DFT results

HSE06 predicts that Cs2MnSnS4 (space group Fddd) has a theoretical E_gap of 3.16 eV.
HSE06 gives Cs4Bi2O5 (space group P-1, No. 2) a theoretical E_gap of 3.42 eV.